Crystal & Symmetry & Case & Functional & Result \\
\hline
Sr3Ir2C & C2/c, #15 & (131) surface plane, terminated by Sr (out of Sr3Ir2C), with Sr2Ir2C (out of Sr3Ir2C) and Sr3Ir2C beneath & r²SCAN & Sr surface-atom displacement along the outward normal, referenced to the slab center -0.46 Å \\
ordered Mg0.25Hg0.75Te & Pmn21, #31 & (010) surface plane, Hg2Te2-terminated, with MgHgTe2 beneath & r²SCAN+rVV10 & Te surface-atom displacement along the outward normal, referenced to the slab center 0.25 Å; Hg surface-atom displacement along the outward normal, referenced to the slab center -0.72 Å \\
BaCo(SeO3)2 & Pnma & (100) surface, ending in SeO2 over O & r²SCAN+U & Se surface-atom displacement along the outward normal, referenced to the slab center 0.09 Å \\
monoclinic beta-molybdic anhydride & - & (110) surface plane, terminated by 2 O, with Mo2O3 beneath & r²SCAN & O surface-atom displacement along the outward normal, referenced to the slab center 0.15 Å \\
LaSeCl & Pnma & (001) surface, ending in Se over La & r²SCAN+rVV10 & Se surface-atom displacement along the outward normal, referenced to the slab center 0.01 Å \\
CePdGa3 & Cmcm, #63 & (101) surface plane, Ga-terminated, with CePdGa beneath & r²SCAN & Ga surface-atom displacement along the outward normal, referenced to the slab center 0.09 Å \\
Ta2Ge & I4/mcm, #140 & (112) surface plane, Ta-terminated, with Ta2Ge2 beneath & r²SCAN & Ta surface-atom displacement along the outward normal, referenced to the slab center -0.55 Å \\
ordered Hg0.4Cd0.4Zn0.2Se & I-4m2, #119 & (1110) surface plane, Hg2Cd2ZnSe5-terminated, with Hg2Cd2ZnSe5 beneath & r²SCAN+rVV10 & Cd surface-atom displacement along the outward normal, referenced to the slab center -0.53 Å; Hg surface-atom displacement along the outward normal, referenced to the slab center -0.51 Å; Zn surface-atom displacement along the outward normal, referenced to the slab center -0.62 Å \\
Hf3SiN & Cmcm, #63 & (100) surface plane, Hf3SiN-terminated, with Hf3SiN beneath & r²SCAN & Hf surface-atom displacement along the outward normal, referenced to the slab center -0.09 Å; Si surface-atom displacement along the outward normal, referenced to the slab center 0.15 Å; N surface-atom displacement along the outward normal, referenced to the slab center -0.25 Å \\
Co2CrAl & Fm-3m & (110) surface, ending in Co2CrAl over Co2CrAl & r²SCAN & Co surface-atom displacement along the outward normal, referenced to the slab center 0.02 Å; Cr surface-atom displacement along the outward normal, referenced to the slab center -0.04 Å; Al surface-atom displacement along the outward normal, referenced to the slab center -0.04 Å \\
Cu3VTeS3 & R3m & (11-20) surface, ending in Cu over S & r²SCAN & Cu surface-atom displacement along the outward normal, referenced to the slab center -0.46 Å \\
Sc5Ge3 & P63/mcm, #193 & (10-11) surface plane, terminated by half a layer of Sc, with Ge, Sc, ScGe, Sc, Ge and 2 Sc beneath & r²SCAN & Sc surface-atom displacement along the outward normal, referenced to the slab center -0.30 Å \\
Tm4Ni2InGe4 & C2/m, #12 & (100) surface plane, terminated by half a layer of In, with Ge beneath & r²SCAN & In surface-atom displacement along the outward normal, referenced to the slab center -0.14 Å \\
C54 titanium disilicide & Fddd, #70 & (001) surface plane, TiSi2-terminated, with TiSi2 beneath & r²SCAN & Ti surface-atom displacement along the outward normal, referenced to the slab center 0.00 Å; Si surface-atom displacement along the outward normal, referenced to the slab center -0.01 Å \\
cobalt pyroborate & P-1, #2 & (10-2) surface plane, O-terminated, with O and Co2B2O beneath & r²SCAN+U & O surface-atom displacement along the outward normal, referenced to the slab center -0.14 Å \\
Ni3Mo2O8(SeO3) & P-1, #2 & (100) surface plane, O-terminated, with Ni, O, O and MoO beneath & r²SCAN+U & O surface-atom displacement along the outward normal, referenced to the slab center 0.07 Å \\
tetragonal silver tantalate & - & (101) surface plane, O-terminated, with AgTaO beneath & r²SCAN & O surface-atom displacement along the outward normal, referenced to the slab center 0.70 Å \\
Ca3SnS4 & P4/mmm, #123 & (001) surface plane, terminated by half a layer of SnS, with CaS beneath & r²SCAN & Sn surface-atom displacement along the outward normal, referenced to the slab center -0.16 Å; S surface-atom displacement along the outward normal, referenced to the slab center -0.09 Å \\
rhombohedral SbI3 & R-3 & (10-14) surface, ending in half a plane of I over SbI2 & r²SCAN+rVV10 & I surface-atom displacement along the outward normal, referenced to the slab center 0.03 Å \\
VTe4 & P4/mcc & (110) surface, ending in Te over Te and V & r²SCAN+rVV10 & Te surface-atom displacement along the outward normal, referenced to the slab center -0.10 Å \\
CaY2S4 & Pnma, #62 & (100) surface plane, terminated by half a layer of S, with half a layer of S, Y, Ca, Y, S, S, S, S, Y, Ca, Y and 2 S beneath & r²SCAN & S surface-atom displacement along the outward normal, referenced to the slab center -0.53 Å \\
europium orthoarsenate & I41/amd, #141 & (101) surface plane, Eu-terminated, with 2 O beneath & r²SCAN & Eu surface-atom displacement along the outward normal, referenced to the slab center -0.30 Å \\
BaCuBi & P63/mmc, #194 & (10-12) surface plane, CuBi-terminated, with 2 Ba beneath & r²SCAN+rVV10 & Bi surface-atom displacement along the outward normal, referenced to the slab center 0.00 Å; Cu surface-atom displacement along the outward normal, referenced to the slab center -0.42 Å \\
Cu2MnGeS4 & Pmn21, #31 & (110) surface plane, MnS-terminated, with CuS beneath & r²SCAN & S surface-atom displacement along the outward normal, referenced to the slab center 0.09 Å; Mn surface-atom displacement along the outward normal, referenced to the slab center -0.71 Å \\
TiRh4In3 & I4/mmm, #139 & (101) surface plane, terminated by half a layer of In, with Rh beneath & r²SCAN & In surface-atom displacement along the outward normal, referenced to the slab center 0.03 Å \\
PbFe2(AsO4)2(OH)2 & C2/m, #12 & (201) surface plane, O-terminated, with 2 O beneath & r²SCAN+U & O surface-atom displacement along the outward normal, referenced to the slab center -0.16 Å \\
ordered Hf0.5Zr0.5O2 & P-1, #2 & (111) surface plane, O-terminated, with O and O beneath & r²SCAN & O surface-atom displacement along the outward normal, referenced to the slab center 0.00 Å \\
Fe3Co & Immm, #71 & (011) surface plane, terminated by half a layer of Fe, with Fe and Co beneath & r²SCAN & Fe surface-atom displacement along the outward normal, referenced to the slab center -0.12 Å \\
SmEr3S6 & P21/m, #11 & (30-1) surface plane, S-terminated, with 2 S, S and 2 S beneath & r²SCAN & S surface-atom displacement along the outward normal, referenced to the slab center -0.14 Å \\
ordered Hf0.25Ti0.75O2 & P-1, #2 & (01-1) surface plane, TiO-terminated, with half a layer of O and 2 O beneath & r²SCAN & O surface-atom displacement along the outward normal, referenced to the slab center -0.43 Å; Ti surface-atom displacement along the outward normal, referenced to the slab center -0.80 Å \\
La3Y2Mg3 & Immm, #71 & (013) surface plane, terminated by half a layer of Mg, with Mg and Y beneath & r²SCAN & Mg surface-atom displacement along the outward normal, referenced to the slab center -0.01 Å \\
rock-salt lanthanum monoarsenide & - & (100) surface plane, LaAs-terminated, with LaAs beneath & r²SCAN+rVV10 & La surface-atom displacement along the outward normal, referenced to the slab center -0.08 Å; As surface-atom displacement along the outward normal, referenced to the slab center -0.03 Å \\